Computed values

| compound | space group | case | method | result |
|---|---|---|---|---|
| cotunnite-type lead dibromide | - | - | r2SCAN+rVV10 | mean Pb Bader volume 24.8 Å³; mean Br Bader volume 32.9 Å³ |
| Sr$_8$O | Fm-3m, No. 225 | - | r2SCAN | average volume per atom 47.0 A^3/atom |
| PaOBr | R-3m | - | r2SCAN+rVV10 | calculated band gap E$_g$ 0.26 eV |
| RhIrSr$_2$O$_8$ | C2, No. 5 | - | r2SCAN | calculated density 5.615 g/cm^3; nearest-neighbor distance averaged over all atoms 1.985 Å; cell parameter a 5.414 Å; cell length c 4.973 Å; angle β between the conventional lattice vectors a and c 92.46 deg; mean nearest-neighbour (NN) distance of rhodium for a coordination number of 6 1.936 Å |
| nickel thiogallate (NiGa$_2$S$_4$) | C2, No. 5 | for T = 600 K | r2SCAN | single-grain lattice thermal conductivity κ$_l$ (a axis, 100 nm grain) 1.4 W/(m·K); lattice thermal conductivity κ$_L$ of an individual 100 nm crystallite along the b axis 1.5 W/(m·K); single-grain lattice thermal conductivity κ$_l$ (c axis, 100 nm grain) 1.9 W/(m·K) |
| TlLi$_2$ | Cmcm, No. 63 | - | r2SCAN | calculated density 6.38 g/cm^3; decomposition energy (negative if stable) -8 meV atom⁻¹; cohesive energy 2.02 eV atom⁻¹; total DOS at the Fermi energy 0.27 per eV per atom |
| Ag$_4$PdRh | Pmmm, No. 47 | - | HSE06 | net magnetic moment μ 0.14 μ_B/atom |
| Na2(SH)(SeH) | Pmc21 | - | r2SCAN | conduction-band effective mass along b 0.37 mₑ; effective mass of electrons along the crystallographic a axis 0.45 mₑ; c-axis electron effective mass 0.48 mₑ |
| Y$_2$LaTl$_3$S$_6$ | C2/m, No. 12 | - | r2SCAN | r2SCAN gap without SOC 1.98 eV |
| AgCoSe2 | R3m | - | r2SCAN | energy above the ground-state hull 36 meV atom⁻¹; cohesive energy 3.39 eV atom⁻¹; calculated density 7.10 g/cm^3 |
| GaInMnTe$_4$ | I-4, No. 82 | in the unit cell of MgInGaTe$_4$ | M05-2X | max. atomic spin moment m$_s$ 4.532 μ_B |
| BiK$_3$O$_3$ | I-43m, No. 217 | - | r2SCAN | band center of the strongest IR absorption 494 1/cm; IR intensity of the most intense mode 1231 km/mol; infrared intensity sum 2348 km/mol; highest infrared-active longitudinal optical mode frequency 578 1/cm |
| Ga$_2$SeS$_2$(110) | I4$_1$md, No. 109 | top layer Ga, then a half layer of S and Se, from the bulk band edges | HSE06 | conduction band minimum below the vacuum level 2.95 eV |
| InAg$_4$Sc | P6/mmm, No. 191 | - | r2SCAN | λ at the reflectance dip 530 nm; R$_{min}$ at the reflectivity dip 38 % |
| ordered Mg$_2$In$_{0.5}$Ga$_{0.5}$ | C2/m, No. 12 | - | r2SCAN | unscreened free-carrier plasma energy ħω_p 7.63 eV; lowest of the three principal unscreened plasma energies 7.22 eV; energy of the lowest plasmon mode 11.89 eV; Q$_{LSP}$ (−ε′/ε″) at 633 nm 1.2; opaque-surface solar absorptance α$_{sol}$ 17 %; light transmittance τ$_v$ of a 10 nm layer 12 % |
| RhPt$_3$Te$_8$ | R-3m, No. 166 | - | r2SCAN+rVV10 | ρλ product along the least favorable axis 45.7 ×10⁻¹⁶ Ω m² |